Crystal  Symmetry  Case  Functional  Remark  Result
F6MgZn2  P42/mnm  -  r2SCAN  -  strongest infrared line wavenumber 428 cm-1; maximum IR mode intensity 605 km/mol; infrared intensity sum 2170 km/mol; maximum polar LO phonon wavenumber 554 cm-1
La6PSb5  C2/m  -  r²SCAN+rVV10  -  elastic stiffness C11 104 GPa; elastic stiffness C12 31.1 GPa; elastic stiffness C13 44.0 GPa; elastic stiffness C22 104 GPa; elastic stiffness C23 44.0 GPa; elastic stiffness C33 90.7 GPa
Cu3IrZr4  R-3m  -  r2SCAN  -  atomic volume 17.4 Å3/atom
Cu6Zn3As4S12  R3  Zn on As's site, site 9b at 0.16 0.12 1.0, in the growth that favours it most  r²SCAN with HSE06 band edges  -  ΔE_f(q = 0) with the Fermi energy at the VBM 1.21 eV; ΔE_f(q = -1) with the Fermi energy at the VBM 1.28 eV
Ag2CdO4  I41/a  gap: HSE06, wavelength: 589, thickness: 500  r²SCAN with independent particles and HSE06's gap  -  polarization anisotropy of the absorption onset 0.06 eV; linear absorption coefficient at a wavelength of 589 nm 0.00 per μm; photovoltaic efficiency limit for an absorber thickness of 500 nm 18.5 %; high-frequency dielectric constant ε_∞ in the independent-particle approximation 7.74
Ca5CrN5  C2/m  -  r2SCAN  -  energy above the ground-state hull 24 meV per atom; cohesion energy 4.52 eV per atom; mass density 2.70 g/cm³
Cu2CdSnTe4  I-42m  carriers: holes  HSE06 with spin-orbit coupling where it matters, averaged at 300 K, over all directions  -  average hole effective mass (HSE06) 0.44 m_e
As2Cs3LuS8  P-1  -  r²SCAN+rVV10  -  energy above the ground-state hull 18 meV per atom; cohesion energy 3.77 eV per atom; mass density 3.80 g/cm³
amorphous As45Se35S20  -  -  r²SCAN+rVV10  a learned potential made the glass  harmonic specific heat at 100 K 0.239 J g⁻¹ K⁻¹; harmonic specific heat at 150 K 0.292 J g⁻¹ K⁻¹; harmonic specific heat at 200 K 0.319 J g⁻¹ K⁻¹; harmonic specific heat at 250 K 0.335 J g⁻¹ K⁻¹; harmonic specific heat at room temperature 0.344 J g⁻¹ K⁻¹; harmonic specific heat at 400 K 0.354 J g⁻¹ K⁻¹
MoW3  Immm  -2% biaxial strain in the (010) plane  HSEsol  -  electronic density of states near the Fermi level (within about 0.2 eV) 0.349 states/eV per atom; mean carrier speed at the Fermi energy 8.950 10⁵ m/s; energy difference ΔE with respect to the unstrained lattice 24.37 meV per atom; mean in-plane normal stress in the tension-positive convention -13.23 GPa
Sc6SeS3  P21/m  -  HSE06  -  largest unsigned sphere-projected magnetic moment among scandium sites 0.14 μ_B
HfS4Ti  P2/m  -  r²SCAN+rVV10  -  V_zz(Hf) -4.05 ×10²¹ V/m²; asymmetry parameter η of the Hf EFG tensor 0.09; absolute value of eQV_zz/h at the hafnium nucleus 330 MHz; highest Hf NQR frequency 70.7 MHz; V_zz(Ti) -1.28 ×10²¹ V/m²; asymmetry parameter η of the Ti EFG tensor 0.07
InGa2AlO6  C2  -  r2SCAN  -  magnetic moment 0.00 μB per atom
Cs3(B12H12)Cl  R-3m  (01-12) surface, ending in half a plane of Cs2H4 over H  r2SCAN  -  Δz of surface H (positive away from the slab center) 0.04 angstrom; Δz of surface Cs (positive away from the slab center) -0.41 angstrom
Be3CdSe4  P21  As-for-Se substitution (AsSe)  the study of a defect (r²SCAN+rVV10, along one configuration coordinate)  -  RT width of the acceptor PL band 0.34 eV; Huang-Rhys factor of the defect 8.9
magnesium telluride (MgTe)  P42/mnm  -  r²SCAN+rVV10  -  magnetic moment 0.00 μB per atom
AlHfPd  P-62m  -  r2SCAN  -  ρλ along the worst axis 247 ×10⁻¹⁶ Ω m²
Al2GaInO6  Cm  -  LDA  doubtful: it includes the strain energy of another functional's geometry  formation enthalpy -2.67 eV per atom
Mg2Pd3Zr2  R3m  -  r2SCAN  -  wavelength of the reflectance dip 420 nm; reflectance at the local minimum of the reflection spectrum 39 %
In3Ni4Y2  Cmce  -  r2SCAN  -  density of states at the Fermi energy 0.59 per eV per atom
BaGeRhSn2  I4mm  -  r2SCAN  -  Fermi-level DOS projected onto Ba 5d orbitals (per eV per Ba atom) 0.32; Fermi-level DOS projected onto Rh 4d orbitals (per eV per Rh atom) 0.43; Fermi-level DOS projected onto Sn 5s orbitals (per eV per Sn atom) 0.086; Fermi-level DOS projected onto Sn 5p orbitals (per eV per Sn atom) 0.38; Fermi-level DOS projected onto Ge 4s orbitals (per eV per Ge atom) 0.031; Fermi-level DOS projected onto Ge 4p orbitals (per eV per Ge atom) 0.38
Ga4P3Sb  P63mc  -  BEEF-vdW  -  formation enthalpy -0.31 eV per atom
Be3MgSe4  P-43m  -  r2SCAN  -  formation enthalpy -1.00 eV per atom
TlNi15AlSi7O32  Cm  -  r²SCAN+U  -  maximum local magnetic moment 1.70 μ_B; spontaneous magnetization 0.00 T; energetic preference for ferromagnetism over the lowest-lying alternative ordering -3 meV per magnetic atom